DFT results

| crystal | symmetry | system | method | result |
|---|---|---|---|---|
| Cu8AuSe6 | R-3, no. 148 | - | DFT (r2SCAN) | mean Bader basin volume (Cu) 12.7 Å³; mean Bader basin volume (Au) 20.2 Å³; mean Bader basin volume (Se) 25.2 Å³ |
| Ba2CuO2F2 | I4/mmm, no. 139 | - | DFT-PBEsol | computed band gap 0.00 eV |
| MgHf4N5 | I4/m | - | DFT (r2SCAN) | phonon-limited resistivity at 300 K along the best direction in r2SCAN 11.92 μΩ cm; ratio of the highest to the lowest resistivity by direction in r2SCAN 1.88; phonon-limited resistivity at 77 K by Ziman's formula in r2SCAN 2.00 μΩ cm; rise of the phonon-limited resistivity with temperature at 300 K in r2SCAN 0.429 % per K; Drude lifetime of the electrons at 300 K in r2SCAN 7.3 fs; plasma energy in r2SCAN 6.23 eV |
| ordered Mg0.75Zn0.25Te | P3m1, no. 156 | - | r2SCAN+rVV10 | net moment 0.00 μB/atom |
| C5H4MgN2O5 | P21, no. 4 | - | r2SCAN+rVV10 | mean Bader charge (Mg) 1.78 e; mean Bader charge (C) 1.11 e; mean Bader charge (O) -1.32 e; mean Bader charge (N) -1.34 e; mean Bader charge (H) 0.49 e |
| KNbSe2 | P63/mmc, no. 194 | - | DFT (r2SCAN) | lowest optical phonon at the zone centre (negative if imaginary) 40.52 cm⁻¹; mean lattice thermal conductivity at 300 K 7.469 W/(m K); lattice thermal conductivity across the c axis at 300 K 8.894 W/(m K); lattice thermal conductivity along the c axis at 300 K 4.619 W/(m K); mean lattice thermal conductivity at 300 K with a single isotope of each element 7.707 W/(m K) |
| Mg3Pb5S7Se | Cm, no. 8 | S-site Te (site 7 of 7), 1 of 21 replaced | PET-OMat-S (machine-learned potential) | substitution energy 0.82 eV |
| Sc6AuSb2 | P-62m | - | DFT (r2SCAN) | electrons per atom (filled shells, Sc 3d) 1.9; band centre from the Fermi level (filled shells, Sc 3d) -1.68 eV; electrons per atom (filled shells, Au 5d) 9.5; band centre from the Fermi level (filled shells, Au 5d) -5.46 eV; electrons per atom (filled shells, Sb 5s) 1.6; band centre from the Fermi level (filled shells, Sb 5s) -10.21 eV |